Task: estimate the r²SCAN with spin–orbit coupling result for holes in Y2ScAlO6 (P21/c, #14).
Answer: 600 K Seebeck coefficient when doped to 1e+18 carriers per cubic centimeter 758 μV K⁻¹, 600 K Seebeck coefficient when doped to 1e+19 carriers per cubic centimeter 560 μV K⁻¹, 600 K Seebeck coefficient when doped to 1e+20 carriers per cubic centimeter 366 μV K⁻¹ and 600 K Seebeck coefficient when doped to 1e+21 carriers per cubic centimeter 196 μV K⁻¹

Q: What does HSE06 with spin–orbit coupling give for electrons in Sr2CaMoO6 (Pmmn)?
A: The 600 K Seebeck coefficient when doped to 1e+18 carriers per cubic centimeter is -715 μV K⁻¹, the 600 K Seebeck coefficient when doped to 1e+19 carriers per cubic centimeter is -517 μV K⁻¹, the 600 K Seebeck coefficient when doped to 1e+20 carriers per cubic centimeter is -322 μV K⁻¹ and the 600 K Seebeck coefficient when doped to 1e+21 carriers per cubic centimeter is -147 μV K⁻¹.

Task: estimate the HSE06 with spin–orbit coupling result for holes in ordered Ga1.5Al0.5O3 (R-3, #148).
Answer: 600 K Seebeck coefficient when doped to 1e+18 carriers per cubic centimeter 815 μV K⁻¹, 600 K Seebeck coefficient when doped to 1e+19 carriers per cubic centimeter 616 μV K⁻¹, 600 K Seebeck coefficient when doped to 1e+20 carriers per cubic centimeter 419 μV K⁻¹ and 600 K Seebeck coefficient when doped to 1e+21 carriers per cubic centimeter 227 μV K⁻¹

Q: What does r²SCAN with spin–orbit coupling give for holes in Ba3CaGe2O6 (P-3m1, #164)?
A: The 600 K Seebeck coefficient when doped to 1e+18 carriers per cubic centimeter is 610 μV K⁻¹, the 600 K Seebeck coefficient when doped to 1e+19 carriers per cubic centimeter is 412 μV K⁻¹, the 600 K Seebeck coefficient when doped to 1e+20 carriers per cubic centimeter is 223 μV K⁻¹ and the 600 K Seebeck coefficient when doped to 1e+21 carriers per cubic centimeter is 80 μV K⁻¹.

Task: estimate the r²SCAN with spin–orbit coupling result for electrons in K3ScSi2O7 (P63/mmc).
Answer: 600 K Seebeck coefficient when doped to 1e+18 carriers per cubic centimeter -525 μV K⁻¹, 600 K Seebeck coefficient when doped to 1e+19 carriers per cubic centimeter -329 μV K⁻¹, 600 K Seebeck coefficient when doped to 1e+20 carriers per cubic centimeter -148 μV K⁻¹ and 600 K Seebeck coefficient when doped to 1e+21 carriers per cubic centimeter -38 μV K⁻¹

Task: estimate the r²SCAN with spin–orbit coupling result for electrons in GaAl3N4 (Pm).
Answer: 600 K Seebeck coefficient when doped to 1e+18 carriers per cubic centimeter -424 μV K⁻¹, 600 K Seebeck coefficient when doped to 1e+19 carriers per cubic centimeter -232 μV K⁻¹ and 600 K Seebeck coefficient when doped to 1e+20 carriers per cubic centimeter -81 μV K⁻¹

Q: What does HSE06 with spin–orbit coupling give for holes in pyrargyrite silver orthothioantimonite?
A: The 600 K Seebeck coefficient when doped to 1e+18 carriers per cubic centimeter is 488 μV K⁻¹, the 600 K Seebeck coefficient when doped to 1e+19 carriers per cubic centimeter is 293 μV K⁻¹ and the 600 K Seebeck coefficient when doped to 1e+20 carriers per cubic centimeter is 121 μV K⁻¹.

Q: What does HSE06 with spin–orbit coupling give for electrons in SrAlSi5O2N7 (P1, #1)?
A: The 600 K Seebeck coefficient when doped to 1e+18 carriers per cubic centimeter is -485 μV K⁻¹, the 600 K Seebeck coefficient when doped to 1e+19 carriers per cubic centimeter is -290 μV K⁻¹ and the 600 K Seebeck coefficient when doped to 1e+20 carriers per cubic centimeter is -118 μV K⁻¹.

Task: estimate the r²SCAN with spin–orbit coupling result for holes in rutile platinic oxide (P42/mnm, #136) (remark: The undoped crystal's own electrons and holes change the coefficient by 10 μV/K or more up to 10²¹ per cm³ at 300 K, up to 10²¹ at 600 K and up to 10²¹ at 900 K, and the second set's often at heavier doping and lower temperature too. Those values, of which some even have their sign reversed, hang on the overlap, and on giving electrons and holes the same relaxation time. r2SCAN can close a real gap. HSE06 gives these bands a gap of 0.74 eV).
Answer: 600 K Seebeck coefficient when doped to 1e+18 carriers per cubic centimeter -45 μV K⁻¹, 600 K Seebeck coefficient when doped to 1e+19 carriers per cubic centimeter -45 μV K⁻¹, 600 K Seebeck coefficient when doped to 1e+20 carriers per cubic centimeter -42 μV K⁻¹ and 600 K Seebeck coefficient when doped to 1e+21 carriers per cubic centimeter -9 μV K⁻¹

Task: estimate the HSE06 with spin–orbit coupling result for electrons in ZnIn2SnO6 (R3).
Answer: 600 K Seebeck coefficient when doped to 1e+18 carriers per cubic centimeter -391 μV K⁻¹, 600 K Seebeck coefficient when doped to 1e+19 carriers per cubic centimeter -202 μV K⁻¹ and 600 K Seebeck coefficient when doped to 1e+20 carriers per cubic centimeter -64 μV K⁻¹

Q: What does HSE06 with spin–orbit coupling give for electrons in CaIn2P2 (R-3m)?
A: The 600 K Seebeck coefficient when doped to 1e+18 carriers per cubic centimeter is -544 μV K⁻¹, the 600 K Seebeck coefficient when doped to 1e+19 carriers per cubic centimeter is -350 μV K⁻¹, the 600 K Seebeck coefficient when doped to 1e+20 carriers per cubic centimeter is -188 μV K⁻¹ and the 600 K Seebeck coefficient when doped to 1e+21 carriers per cubic centimeter is -86 μV K⁻¹.

Q: What does r²SCAN with spin–orbit coupling give for electrons in AgZnAsO4 (I-4)?
A: The 600 K Seebeck coefficient when doped to 1e+18 carriers per cubic centimeter is -452 μV K⁻¹, the 600 K Seebeck coefficient when doped to 1e+19 carriers per cubic centimeter is -258 μV K⁻¹ and the 600 K Seebeck coefficient when doped to 1e+20 carriers per cubic centimeter is -96 μV K⁻¹.